Computed values

[DFT-PBEsol] Cs3 Na5 Te8 (space group Cm, #8) (remark: doubtful: the cells may differ in a second way, such as a distortion that only some of them made, so their differences needn't come from the stated change): cell volume V = 1189 Å³, number of formula units Z = 2
[DFT-PBE] Mo4 Ni3 Pt1 (space group P4/mmm, #123): cell volume (Z = 1) = 110.1 Å³
[DFT-PBEsol] Cu2NI (space group C2): conventional cell volume (Z = 2) = 154.5 Å³
[SevenNet-l3i5 (machine-learned potential)] Pt2AuSn6 (space group P-31m): volume of the conventional unit cell (Z = 1) = 229.6 Å³, volume per atom = 25.51 Å³
[r2SCAN+rVV10] B8 Mg3 Mo4 W4 (space group I4̄m2, #119): volume of the unit cell = 450.7 Å³, number of atoms in the cell = 38
[DFT-r2SCAN] UTiNb2O10 (space group Fddd): unit cell volume (112 atoms) = 1527 Å³
[DFT-r2SCAN] Ru3 Y1 Zr2 (space group P4/mmm, #123): conventional cell volume (Z = 1) = 108.4 Å³
[DFT-r2SCAN] Co1 Fe1 Ge1 Si1 Ta1 W1 (space group Pmm2, #25): cell volume V = 87.30 Å³, number of atoms in the cell = 6, volume per atom = 14.55 Å³